With DFT (r2SCAN), we obtain for In4 Pt4 Sc3 (Immm) a real dielectric function ε1(633 nm) of -7.2 and an imaginary part of the relative permittivity at 633 nm of 19.